Calculated properties

With hybrid DFT (HSE06), we obtain for monoclinic KSeAsS [Cc, #9] a unit cell volume (Z = 4) of 530.4 Å³. With PET-OMAD-S (machine-learned potential), we obtain for orthorhombic Ru4Nb3Ta [Imm2, #44] a unit cell volume of 247.2 Å³ and a number of atoms in the cell of 16. Calculations on orthorhombic In2Eu3P4 [Pnnm, #58] with B3LYP yield a unit cell volume of 496.3 Å³, a number of atoms in the cell of 18 and a volume per atom of 27.57 Å³. With optPBE-vdW, we obtain for tetragonal Nb5Se2 [I4/mmm, #139] a unit cell volume (14 atoms) of 273.9 Å³. Calculations on tetragonal Sr2MgMoO6 (strontium magnesium molybdate) [I4/m, #87] with PET-OMat-S (machine-learned potential) yield a unit cell volume (Z = 2) of 253.7 Å³ and a volume per atom of 12.68 Å³. With DFT (LDA), we obtain for infinite-layer SrCuO2 [P4/mmm] a unit cell volume of 50.16 Å³ and a number of atoms in the cell of 4. Calculations on cubic GaCdIr2 [Fm-3m, #225] with DFT (PBEsol) yield a unit cell volume (Z = 4) of 238.9 Å³. Calculations on rhombohedral AlBi3S6 [R3m, #160] with rVV10 yield a unit cell volume (hexagonal axes) of 742.9 Å³ and a number of atoms in the cell of 30.